crystal; space group; theory; real part ε1 of the complex permittivity for 633 nm light; absorptive part ε2 of the complex permittivity for 633 nm light
La2Pd2AsP; P-6m2; r2SCAN; 8.2; 21